First-principles data

## La10Si8O3(10-10)/NaBiO3(0001)
r2SCAN+rVV10 with HSE06 band edges results
remark: this method failed a lab check: a barrier's change between two metals on one substrate
electron barrier: -0.48 eV
hole barrier: 3.11 eV

## monolayer HfS2 on TaC(100)
r2SCAN+rVV10 with HSE06 band edges results
remark: this method failed a lab check: a barrier's change between two contacts, against spectra
electron barrier: 0.262 eV
hole barrier: 1.791 eV

## Ir on top of BeTe(001)
r2SCAN with HSE06 band edges results
remark: this method failed a lab check: a barrier's change between two contacts on one III–V crystal; this method failed a lab check: a barrier's change between two nitrides or other such compounds on Si or Ge
electron barrier: 2.18 eV
hole barrier: 0.227 eV

## Cd on InP(110)
r2SCAN with HSE06 band edges results
remark: this method failed a lab check: a barrier's change between two contacts on one III–V crystal; this method failed a lab check: a barrier's change between two nitrides or other such compounds on Si or Ge
electron barrier: 0.55 eV
hole barrier: 0.79 eV

## Ta on top of Si(111)
r2SCAN with HSE06 band edges results
electron barrier: 0.420 eV
hole barrier: 0.699 eV
measured: Ta on Si: Schottky barrier for electrons = 0.58 eV (n-type Si)

## Pt(111) on La2SiO5(−101) (X1 oxyorthosilicate structure)
r2SCAN+rVV10 with HSE06 band edges results
electron barrier: 3.82 eV

## Al0.8Ta0.2O1.03N0.44 gate dielectric on 4H-SiC
r2SCAN with hybrid band edges results
remark: a learned potential made the glass; this method failed a lab check: barrier for electrons
electron barrier: 0.382 eV

## VPt on top of 6H-SiC(000-1)
r2SCAN with HSE06 band edges results
remark: this method failed its lab check
electron barrier: 0.97 eV
hole barrier: 1.94 eV

## NiGa on top of ZnSe(001)
r2SCAN with HSE06 band edges results
remark: this method failed a lab check: a barrier's change between two contacts on one III–V crystal; this method failed a lab check: a barrier's change between two nitrides or other such compounds on Si or Ge
electron barrier: 0.90 eV
hole barrier: 1.39 eV

## I4/mmm Gd2BiO2(001) on Pm-3m SrTiO3(100)
r2SCAN+rVV10 with HSE06 band edges results
remark: this method failed a lab check: a barrier's change between two metals on one substrate; 4f levels left out
electron barrier: 0.00534 eV
hole barrier: 3.33 eV

## TaC(100)/hexagonal BN(0001)
r2SCAN+rVV10 with HSE06 band edges results
remark: this method failed a lab check: a barrier's change between two metals on one substrate
electron barrier: 1.79 eV
hole barrier: 3.73 eV

## Cu(100)/GeAsSe(001)
r2SCAN+rVV10 with HSE06 band edges results
remark: this method failed a lab check: a barrier's change between two metals on one substrate
electron barrier: 0.908 eV
hole barrier: 1.37 eV

## RhGa on top of ZnO(000-1)
r2SCAN with HSE06 band edges results
remark: this method failed its lab check
electron barrier: 0.06 eV
hole barrier: 2.44 eV

## TiTe2/1L-PtSe2 contact
r2SCAN+rVV10 with HSE06 band edges results
remark: this method failed a lab check: a barrier's change between two contacts, against spectra
electron barrier: 0.885 eV
hole barrier: 0.856 eV

## TaN(10-10) (P-62m)/CaAl4O7(100)
r2SCAN+rVV10 with HSE06 band edges results
remark: this method failed a lab check: a barrier's change between two metals on one substrate
electron barrier: 2.00 eV
hole barrier: 3.88 eV

## ZrH2(101)/Nd2O2Te(101)
r2SCAN+rVV10 with HSE06 band edges results
remark: this method failed a lab check: a barrier's change between two metals on one substrate; 4f levels left out
electron barrier: 0.66 eV
hole barrier: 1.51 eV

## Ni(001) in contact with La-terminated La2SiO5(010)
r2SCAN+rVV10 with HSE06 band edges results
electron barrier: 2.47 eV

## Hf0.7Ge0.3O2 gate dielectric on 1L-MoSe2
r2SCAN with hybrid band edges results
remark: a learned potential made the glass; this method failed its lab check
electron barrier: 1.415 eV
hole barrier: 2.844 eV

## Ca on top of CdSe(10-10)
r2SCAN with HSE06 band edges results
remark: this method failed a lab check: a barrier's change between two contacts on one III–V crystal; this method failed a lab check: a barrier's change between two nitrides or other such compounds on Si or Ge
electron barrier: -0.42 eV
hole barrier: 1.84 eV

## NiGe(101)/rhombohedral InSe(0001)
r2SCAN+rVV10 with HSE06 band edges results
remark: this method failed a lab check: a barrier's change between two metals on one substrate
electron barrier: 0.205 eV
hole barrier: 0.919 eV

## Ni2Si on top of GaP(110)
r2SCAN with HSE06 band edges results
remark: this method failed a lab check: a barrier's change between two contacts on one III–V crystal; this method failed a lab check: a barrier's change between two nitrides or other such compounds on Si or Ge
electron barrier: 1.17 eV
hole barrier: 1.06 eV

## Pt(001) in contact with BeO(11−20)
r2SCAN+rVV10 with HSE06 band edges results
electron barrier: 5.84 eV

## ZrSi2 on top of ZnTe(001)
r2SCAN with HSE06 band edges results
remark: this method failed a lab check: a barrier's change between two contacts on one III–V crystal; this method failed a lab check: a barrier's change between two nitrides or other such compounds on Si or Ge
electron barrier: 0.62 eV
hole barrier: 1.34 eV

## Cr3Si on top of ZnS(110)
r2SCAN with HSE06 band edges results
remark: this method failed a lab check: a barrier's change between two contacts on one III–V crystal; this method failed a lab check: a barrier's change between two nitrides or other such compounds on Si or Ge
electron barrier: 1.55 eV
hole barrier: 1.80 eV